DFT results

formula, symmetry, method, result
InN, P63/mmc, rev-vdW-DF2, unit cell volume (4 atoms) 54.05 Å³
DyCd, Pm-3m, GGA-PBEsol, volume of the conventional unit cell 51.44 Å³; number of atoms in the cell 2
LiSrCuO2, "P2/c, no. 13", r²SCAN, volume of the conventional unit cell 133.1 Å³; number of atoms in the cell 10; volume per atom 13.31 Å³
CsSeH, P21/m, HSE, volume of the unit cell (6 atoms) 211.8 Å³; volume per atom 35.30 Å³